DFT results

r2SCAN+rVV10 gives MgBe4TeSe4 [Cc] a unit-cell volume of 790.0 Å³, a number of formula units Z of 4 and a volume per atom of 19.75 Å³. GGA-PBE predicts that Na5Hg2 [C2/c] has a unit-cell volume of 864.1 Å³ and a number of formula units Z of 4. GGA-PBEsol gives NbRh2Al6 [Fmmm] a unit-cell volume of 529.5 Å³ and a number of formula units Z of 4. r²SCAN predicts that C14 Laves phase TiCr2 has a unit-cell volume of 158.9 Å³, a number of formula units Z of 4 and a volume per atom of 13.24 Å³. r²SCAN gives beryllium phosphorus nitride (BeP2N4) [P21/m] a unit-cell volume of 131.3 Å³ and a number of formula units Z of 2. PET-OMat-S+D3(BJ) (machine-learned potential) predicts that BAlP2 [R3m] has a unit-cell volume (hexagonal axes) of 188.1 Å³ and a number of formula units Z of 3. GGA-PBEsol predicts that TaZrCN [P3m1] has a unit-cell volume of 46.81 Å³ and a number of atoms in the cell of 4. r²SCAN gives La2B4O8BrCl [P1] a unit-cell volume (16 atoms) of 221.1 Å³. SevenNet-l3i5 (machine-learned potential) gives TiCuZnAl [F-43m] a unit-cell volume of 229.7 Å³, a number of formula units Z of 4 and a volume per atom of 14.36 Å³. r²SCAN gives K2Ag2PuS4 [C2/m] a unit-cell volume (18 atoms) of 438.1 Å³. MACE-MPA-0 (machine-learned potential) gives Ta6WCo5 [Immm] (remark: not the ground state) a unit-cell volume (Z = 2) of 354.6 Å³. GGA-PBEsol gives ordered In0.75Al0.25P [P3m1] a unit-cell volume of 192.6 Å³ and a number of atoms in the cell of 8.